According to DFT-r2SCAN, Na5InS4 (Pmn21) has a cell volume of 485.2 Å³, a number of formula units Z of 2 and a volume per atom of 24.26 Å³. According to HSE06+D3, CaPbI4 (C2/m) has a volume of the conventional unit cell (Z = 2) of 471.1 Å³. At the SCAN level, Ni2SiGe (Fm-3m) shows a cell volume of 185.6 Å³ and a number of formula units Z of 4. At the DFT-PBEsol level, AlIn2P2As (I-4m2) shows a volume of the unit cell (12 atoms) of 293.2 Å³ and a volume per atom of 24.44 Å³. At the DFT-PBEsol level, CuPt-ordered Ga2PAs (R3m) shows a cell volume V (hexagonal axes) of 261.5 Å³, a number of formula units Z of 3 and a volume per atom of 21.79 Å³. At the DFT-r2SCAN level, Mn4Ir2Co4NiPdGa4 (I-42m) shows a unit cell volume of 407.4 Å³ and a number of formula units Z of 2. At the DFT-HSE06 level, BaSnS3 (R-3c) shows a volume of the unit cell (hexagonal axes) of 753.5 Å³ and a number of atoms in the cell of 30. According to DFT-r2SCAN, Sr2IrPtO6 (P-3m1) has a cell volume of 140.7 Å³, a number of formula units Z of 1 and a volume per atom of 14.07 Å³.